Simulation summary

Rb2Se5 [C2/m], (010) facet, 12.7 Å film | PBEsol | calculated band gap 0.78 eV
Ba4CuZn [P4/mmm] | HSE03+SOC | calculated band gap 0.00 eV